Simulation summary

Compound & Symmetry & Functional & Result \\
\hline
MnMg$_2$BaTe$_4$ & No. 63 & r²SCAN & mean field temperature 190 K; Curie Weiss temperature -234 K; magnon bandwidth 22 meV \\
Cu3NiO6 & Cmmm & r²SCAN & mean field temperature 128 K \\
vanadium disulfide & No. 186 & r²SCAN & mean field temperature 550 K; Curie Weiss temperature 550 K; magnon bandwidth 438 meV \\